{"compound": "Ti₂Al₃C₄", "space_group": "P6₃/mmc, hexagonal", "method": "DFT-PBE", "cell volume V (18 atoms) [Å³]": 195.8}
{"compound": "Nb", "space_group": "Im3̄m, cubic", "method": "DFT-r2SCAN", "unit-cell volume [Å³]": 36.54, "number of atoms in the cell": 2}
{"compound": "BaMn₂As₂", "space_group": "I4/mmm, tetragonal", "method": "PET-OMat-S (machine-learned potential)", "remark": "not the ground state", "cell volume (Z = 2) [Å³]": 202.2}
{"compound": "UPd2Si2", "space_group": "I4/mmm", "method": "MACE-MPA-0 (machine-learned potential)", "unit cell volume [Å³]": 171.5, "number of atoms in the cell": 10}
{"compound": "ordered PbSi₀.₂₅Ge₀.₇₅", "space_group": "P3m1, trigonal", "method": "DFT-HSE06", "unit cell volume [Å³]": 249.1, "number of atoms in the cell": 8}
{"compound": "ScTiP₂", "space_group": "P4/mmm, tetragonal", "method": "DFT-r2SCAN", "volume of the conventional unit cell [Å³]": 68.06, "number of atoms in the cell": 4}
{"compound": "NaGdCoWO₆", "space_group": "P2₁, monoclinic", "method": "r2SCAN+U", "cell volume V (20 atoms) [Å³]": 233.2, "volume per atom [Å³]": 11.66}
{"compound": "GeSiN₂O", "space_group": "Cm, monoclinic", "method": "PET-MAD-S 1.6 (machine-learned potential)", "conventional cell volume (10 atoms) [Å³]": 128.7, "volume per atom [Å³]": 12.87}
{"compound": "Lu₄B₂O₉", "space_group": "P2₁/c, monoclinic", "method": "PBE0", "volume of the unit cell (Z = 4) [Å³]": 683.4}
{"compound": "YBiZrO₅", "space_group": "R3m, rhombohedral", "method": "r2SCAN+rVV10", "unit cell volume (hexagonal axes) [Å³]": 313.4, "number of formula units Z": 3}
{"compound": "NbCuSe₂", "space_group": "P6₃mc, hexagonal", "method": "PET-OMat-S (machine-learned potential)", "unit-cell volume [Å³]": 153.5, "number of atoms in the cell": 8}
{"compound": "In₆GaSb₂As₅", "space_group": "R3m, rhombohedral", "method": "PET-MAD-S 1.6 (machine-learned potential)", "cell volume V (hexagonal axes) [Å³]": 1235, "number of formula units Z": 3, "volume per atom [Å³]": 29.40}
{"compound": "Y₃Sc₄Pt₄", "space_group": "Immm, orthorhombic", "method": "DFT-r2SCAN", "unit cell volume (Z = 2) [Å³]": 485.3, "volume per atom [Å³]": 22.06}
{"compound": "In₃SbSeS", "space_group": "Cmcm, orthorhombic", "method": "PET-OMAD-S (machine-learned potential)", "cell volume [Å³]": 591.4, "number of atoms in the cell": 24}
{"compound": "HfTi3Si2Ge2", "space_group": "Pm", "method": "DFT-r2SCAN", "conventional cell volume [Å³]": 127.4, "number of atoms in the cell": 8, "volume per atom [Å³]": 15.93}
{"compound": "TaW₂Nb₂", "space_group": "I4/mmm, tetragonal", "method": "DFT (LDA)", "volume of the conventional unit cell (Z = 2) [Å³]": 164.6}
{"compound": "WIrO₄", "space_group": "P4̄2₁m, tetragonal", "method": "DFT-PBEsol", "conventional cell volume (Z = 2) [Å³]": 132.5}
{"compound": "CsSnPBr6", "space_group": "P312", "method": "PET-OMat-S (machine-learned potential)", "volume of the conventional unit cell (9 atoms) [Å³]": 378.5}
{"compound": "B₂NP", "space_group": "Cm, monoclinic", "method": "DFT-PBEsol", "unit cell volume (24 atoms) [Å³]": 205.8}
{"compound": "AlSb", "space_group": "F4̄3m, cubic", "method": "PET-OMAD-S (machine-learned potential)", "volume of the conventional unit cell [Å³]": 233.2, "number of formula units Z": 4, "volume per atom [Å³]": 29.15}
{"compound": "TiOS", "space_group": "P213", "method": "DFT-r2SCAN", "unit cell volume (Z = 4) [Å³]": 158.6}
{"compound": "Ni2AlSi", "space_group": "Pmc21", "method": "DFT-r2SCAN", "unit cell volume (8 atoms) [Å³]": 98.48}
{"compound": "Al2SiO5", "space_group": "Cmcm", "method": "r2SCAN+D3(BJ)", "volume of the conventional unit cell [Å³]": 292.2, "number of atoms in the cell": 32}
{"compound": "ZnGd", "space_group": "Pm3̄m, cubic", "method": "DFT (LDA)", "unit cell volume (2 atoms) [Å³]": 42.59}
{"compound": "NaNiV₂O₇", "space_group": "P2/c, monoclinic", "method": "PBE+U", "conventional cell volume (22 atoms) [Å³]": 264.0}
{"compound": "half-Heusler LuNiBi", "method": "MACE-MPA-0+D3(BJ) (machine-learned potential)", "unit cell volume [Å³]": 253.2, "number of atoms in the cell": 12, "volume per atom [Å³]": 21.10}
{"compound": "LuNbSe₄", "space_group": "P2/c, monoclinic", "method": "DFT-r2SCAN", "cell volume V [Å³]": 293.2, "number of atoms in the cell": 12, "volume per atom [Å³]": 24.43}
{"compound": "Al₄AsSb₃", "space_group": "Pmm2, orthorhombic", "method": "DFT-r2SCAN", "cell volume V [Å³]": 221.6, "number of formula units Z": 1}
{"compound": "ordered AlP₀.₂As₀.₈", "space_group": "I4̄m2, tetragonal", "method": "MS1", "unit cell volume [Å³]": 453.6, "number of atoms in the cell": 20}
{"compound": "CdHg₂Zn₂Te₅", "space_group": "R3m, rhombohedral", "method": "r2SCAN+D3(BJ)", "unit cell volume (hexagonal axes) [Å³]": 959.5, "number of formula units Z": 3}
{"compound": "ScNi", "space_group": "Pm-3m", "method": "BEEF-vdW", "unit cell volume (2 atoms) [Å³]": 32.04}
{"compound": "Ca2TaNO3", "space_group": "Cmcm", "method": "DFT-HSE06", "cell volume [Å³]": 380.9, "number of atoms in the cell": 28, "volume per atom [Å³]": 13.60}